First-principles data

Ni2PdPtSn2 (P4mm) by r2SCAN meta-GGA → energy above the hull (EAH) 106 meV atom⁻¹, cohesive energy E_c 4.54 eV atom⁻¹, DOS(E_F) 0.32 per eV per atom, γ_bare 4.50 mJ/(mol K²), mass per unit volume 11.37 g/cc, formation energy with SOC -0.259 eV atom⁻¹